AgVHf (P4/nmm, tetragonal)
functional: PET-OMAD-S (machine-learned potential)
V/N: 16.9 A^3/atom

Ag₂BaGeSeS₃ (P1, triclinic)
functional: r2SCAN+SOC
remark: The undoped crystal's own electrons and holes change the coefficient by 10 μV/K or more up to 10¹⁸ per cm³ at 900 K, and the second set's often at heavier doping and lower temperature too. Those values hang on the gap, and on giving electrons and holes the same relaxation time. r2SCAN usually makes a gap too narrow. HSE06 gives these bands a gap of 1.46 eV
undoped Seebeck coefficient at 600 K: -122 μV K⁻¹
undoped Seebeck coefficient at 900 K: -74 μV K⁻¹

SrP₄ (P2₁/c, monoclinic)
functional: r2SCAN+rVV10 shifted to the HSE06 gap
refractive index for 589 nm light polarised at an angle of 24° to the a-axis: 2.78
index of refraction at 589 nm for light polarized 16° from the c-axis: 3.41
b-axis refractive index at 589 nm: 3.58

Ti₂IBrCl₂ (Pmn2₁, orthorhombic)
functional: r2SCAN+U+rVV10
shortest Ti–Cl bond length: 2.56 angstrom
shortest Ti–Br bond length: 2.71 angstrom
shortest Ti–I bond length: 2.89 angstrom

(022̄1) Al₃WSc₂ surface (R3̄m, rhombohedral)
functional: r2SCAN meta-GGA
γ_surf: 1.85 J m⁻²

NaBe7Sn8As16 (I-4)
functional: r2SCAN meta-GGA
net magnetic moment μ: 0.00 μB/atom

NbSi₂(101̄1) (P6₂22)/KLuS₂(0001) (R3̄m)
functional: r2SCAN+rVV10 with HSE06 band edges
remark: this method failed a lab check: a barrier's change between two metals on one substrate
electron barrier height: 3.06 eV
hole barrier height: 0.22 eV

SrYScTe4 (P2/m)
functional: HSE06 hybrid DFT
calculated band gap E_g: 1.25 eV